DFT results

ZrGeTe4 (Cmc21), Br on Te's site, site 4a at 0 0.22 0.42, in the growth that favours it most / r²SCAN+rVV10 with HSE06 band edges / formation energy with Fermi level at valence band top (charge +1): 0.29 eV / formation energy with Fermi level at valence band top (charge 0): 1.02 eV
foordite (tin niobate), N_O, Wyckoff position 8f (0.22, 0.06, 0.35), at the chemical potential limit most favorable to the defect / r²SCAN with HSE06 band edges (remark: further charges may be stable) / formation energy with Fermi level at valence band top (charge 0): 2.52 eV / formation energy with Fermi level at valence band top (charge -1): 2.96 eV
monoclinic CaGe4O9 (C2), Pm_Ca, Δμ at the growth limit of lowest defect ΔH_f / r²SCAN with HSE06 band edges / formation energy with Fermi level at valence band top (charge +1): -3.53 eV / formation energy with Fermi level at valence band top (charge -1): 5.86 eV
tetragonal barium tungstate, Cl_O, Δμ at the growth limit of lowest defect ΔH_f / r²SCAN with HSE06 band edges / formation energy with Fermi level at valence band top (charge 0): 2.17 eV / formation energy with Fermi level at valence band top (charge -1): 7.50 eV
trigonal ordered MgSe0.5S0.5 (P3m1), V_Se, Δμ at the growth limit of lowest defect ΔH_f / r²SCAN with HSE06 band edges / formation energy with Fermi level at valence band top (charge +2): -2.65 eV / formation energy with Fermi level at valence band top (charge +1): -0.70 eV / formation energy with Fermi level at valence band top (charge 0): 1.49 eV / formation energy with Fermi level at valence band top (charge -1): 5.47 eV / formation energy with Fermi level at valence band top (charge -2): 10.10 eV
hexagonal magnesium boron nitride, H_i, Δμ at the growth limit of lowest defect ΔH_f / r²SCAN with HSE06 band edges / formation energy with Fermi level at valence band top (charge +1): -0.89 eV / formation energy with Fermi level at valence band top (charge -1): 3.42 eV
orthorhombic Ba2ZnBi2 (Ibam), Zn_Bi, Δμ at the growth limit of lowest defect ΔH_f / r²SCAN+rVV10 with HSE06 band edges / formation energy with Fermi level at valence band top (charge +2): 1.92 eV / formation energy with Fermi level at valence band top (charge +1): 1.62 eV / formation energy with Fermi level at valence band top (charge 0): 1.88 eV / formation energy with Fermi level at valence band top (charge -1): 2.29 eV / formation energy with Fermi level at valence band top (charge -2): 3.04 eV
monoclinic Ba2LaTaO6 (P21/c), Zr_La, Δμ at the growth limit of lowest defect ΔH_f / r²SCAN with HSE06 band edges (remark: further charges may be stable) / formation energy with Fermi level at valence band top (charge +1): -3.63 eV